crystal & symmetry & system & theory & remark & energy of formation for net charge +2 with the electron chemical potential at the VBM [eV] & energy of formation for net charge 0 with the electron chemical potential at the VBM [eV] & energy of formation for net charge -1 with the electron chemical potential at the VBM [eV] & energy of formation for net charge -2 with the electron chemical potential at the VBM [eV] \\
\hline
rhombohedral AgTaO$_{3}$ (silver tantalate) & R-3c, No. 167 & C$_{\mathrm{O}}$ center, in equilibrium with the competing phases the host would decompose into & r2SCAN with HSE06 band edges & further charges may be stable & 6.63 & 11.12 & 13.29 & 15.52 \\